First-principles data

Zr2N2Te (P63/mmc) | r²SCAN-L | unit-cell volume 167.6 Å³ | number of formula units Z 2 | volume per atom 16.76 Å³